Task: estimate the GGA-PBEsol result for AuInSn (P2/m, No. 10).
Answer: ⟨d⟩ from the Au site to its 11 NNs 3.016 Å